Calculated properties

orthorhombic Ag1 Ga1 Mg1 in Pmma by r2SCAN -> unit cell volume (6 atoms) 108.7 Å³
monoclinic Al1 Ba3 Bi4 Sc1 in Cm by r2SCAN -> unit cell volume (Z = 2) 689.4 Å³
trigonal F6 Ir1 K1 Rb1 in P312 by r2SCAN -> unit cell volume 182.2 Å³, number of formula units Z 1
monoclinic Al1 Ga2 In3 S4 Te4 in Pm by PET-OMat-S (machine-learned potential) -> unit cell volume 389.3 Å³, number of formula units Z 1
cubic Br6 In2 W1 in Fm3̄m by r2SCAN -> unit cell volume 1098 Å³, number of formula units Z 4
tetragonal Al1 Cs2 F8 Ga1 in I4/mmm by r2SCAN+D4 -> unit cell volume 370.9 Å³, number of formula units Z 2, volume per atom 15.45 Å³
cubic Cr1 Eu2 O6 Ta1 in Fm3̄m by HSE06 -> unit cell volume (40 atoms) 489.6 Å³
orthorhombic Cs1 O5 Sb1 Sr2 in Immm by HSE06 -> unit cell volume 297.2 Å³, number of formula units Z 2
In2SbTe in P4/mmm by WC -> unit cell volume (4 atoms) 114.6 Å³
monoclinic Nb1 S3 Se3 W2 in Cm by rVV10 -> unit cell volume (Z = 2) 367.8 Å³
tetragonal Si4 Ta3 Te4 Zr1 in I4mm by SCAN+rVV10 -> unit cell volume 510.7 Å³, number of atoms in the cell 24
α-lithium metaaluminate in R3̄m by r2SCAN+D4 -> unit cell volume (hexagonal axes, Z = 3) 94.74 Å³
PtCuAl4 in I422 by PBEsol -> unit cell volume (12 atoms) 183.9 Å³
orthorhombic Al1 Ti5 in Cmmm by PET-OMat-S (machine-learned potential) -> unit cell volume 203.5 Å³, number of formula units Z 2
cubic boron monoarsenide by PBE+D3 -> unit cell volume 109.8 Å³, number of formula units Z 4, volume per atom 13.72 Å³
orthorhombic Au2 Ba2 In1 in Immm by PBEsol -> unit cell volume (10 atoms) 292.6 Å³
tetragonal Ag2 Be1 S4 Ti1 in I4̄2m by LDA -> unit cell volume (Z = 2) 302.3 Å³, volume per atom 18.90 Å³
trigonal ordered Sn₀.₇₅Si₁.₂₅GeC in P3m1 by r2SCAN -> unit cell volume 283.8 Å³, number of atoms in the cell 16
rhombohedral Co1 Ni3 O6 in R3 by r2SCAN+U -> unit cell volume (hexagonal axes, 30 atoms) 269.4 Å³
Mg3Zn3Se4Te2 in P3m1 by r2SCAN -> unit cell volume (12 atoms) 318.8 Å³
orthorhombic AGS in Amm2 by LDA -> unit cell volume 669.0 Å³, number of atoms in the cell 32
triclinic Ag3 S1 Te1 in P1̄ by r2SCAN+rVV10 -> unit cell volume 218.0 Å³, number of atoms in the cell 10
monoclinic Bi5 Cs4 Se10 in C2/m by r2SCAN+rVV10 -> unit cell volume 1313 Å³, number of formula units Z 2
SrTiO3 in P63/mmc by MACE-MPA-0 (machine-learned potential) -> unit cell volume 380.9 Å³, number of formula units Z 6
TmMoO4F in P21/c by r2SCAN+rVV10 -> unit cell volume (28 atoms) 370.7 Å³
CaPtN in P4/mmm by r2SCAN+D3(BJ)-ATM+SOC -> unit cell volume (Z = 1) 48.99 Å³
monoclinic Ag1 Cu1 Zn4 in C2/m by r2SCAN -> unit cell volume (Z = 2) 167.8 Å³
K2CaF4 in I4/mmm by r2SCAN -> unit cell volume 257.2 Å³, number of formula units Z 2, volume per atom 18.37 Å³
2H-SnS2 in P-3m1 by rev-vdW-DF2 -> unit cell volume (Z = 1) 68.96 Å³
half-Heusler ScNiSb by r2SCAN -> unit cell volume (Z = 4) 224.4 Å³
NiFe5 in P2/m by HSE06 -> unit cell volume 74.44 Å³, number of atoms in the cell 6
rhombohedral Hg1 Mg3 Se4 in R3̄m by BEEF-vdW -> unit cell volume (hexagonal axes) 535.7 Å³, number of formula units Z 3